Simulation summary

| crystal | symmetry | functional | result |
|---|---|---|---|
| Na3Ce2ZrSe6 | C2/m | r2SCAN+rVV10 | average Bader volume of Na 9.6 Å^3; average Bader volume of Ce 21.1 Å^3; average Bader volume of Zr 15.4 Å^3; average Bader volume of Se 37.3 Å^3 |
| Ti4Nb3 | P21/m | DFT-r2SCAN | electronic density of states at the Fermi level N(EF) 1.26 per eV per atom |